{"compound": "Ca3CrSe5", "space_group": "P63/mcm", "method": "r²SCAN", "cell volume V [Å³]": 406.6, "number of atoms in the cell": 18, "volume per atom [Å³]": 22.59}
{"compound": "PbZrO4", "space_group": "I41/a", "method": "r²SCAN", "volume of the conventional unit cell [Å³]": 292.1, "number of formula units Z": 4}
{"compound": "Zn3PbSe4", "space_group": "Pm-3m", "method": "HSE06", "unit cell volume (8 atoms) [Å³]": 173.9}
{"compound": "Cu3AsS4", "space_group": "#121", "method": "r²SCANh", "unit cell volume (Z = 2) [Å³]": 289.4, "volume per atom [Å³]": 18.09}
{"compound": "Cd2Zn4Se3Te3", "space_group": "#156", "method": "PET-OMAD-S (machine-learned potential)", "unit cell volume (12 atoms) [Å³]": 324.7}
{"compound": "Tl2Ni2Te3", "space_group": "I4/mmm", "method": "r²SCAN+rVV10", "cell volume (Z = 2) [Å³]": 359.8}
{"compound": "Cd2GeS4", "space_group": "I-42m", "method": "HSE06", "unit cell volume [Å³]": 360.7, "number of formula units Z": 2}
{"compound": "Ni3CuAl2", "space_group": "#156", "method": "PBEsol", "unit cell volume (6 atoms) [Å³]": 71.84}
{"compound": "BaPd2P2", "space_group": "#123", "method": "PBEsol", "unit cell volume [Å³]": 99.52, "number of atoms in the cell": 5}
{"compound": "MgZn4S4Se", "space_group": "#160", "method": "PBE", "unit-cell volume (hexagonal axes, 30 atoms) [Å³]": 642.1}
{"compound": "Hg4Mg8Te7SSe4", "space_group": "#156", "method": "MACE-MPA-0 (machine-learned potential)", "conventional cell volume (24 atoms) [Å³]": 778.5}
{"compound": "Cs2MoO4", "space_group": "#186", "method": "PBE", "unit cell volume [Å³]": 375.9, "number of formula units Z": 2, "volume per atom [Å³]": 26.85}